Simulation summary

[hybrid DFT (HSE06)] La3Pt3InGaSn (Pm): unit cell volume (Z = 1) = 207.6 Å³
[DFT (r2SCAN)] Ag₂CdSiS₂Se₂ (#42): unit cell volume = 765.8 Å³, number of formula units Z = 4, volume per atom = 23.93 Å³
[rev-vdW-DF2] Bi2Te2O (C2/m): unit cell volume = 276.2 Å³, number of formula units Z = 2
[AM05] Hg₂SeTe (#160): unit cell volume (hexagonal axes) = 395.6 Å³, number of formula units Z = 3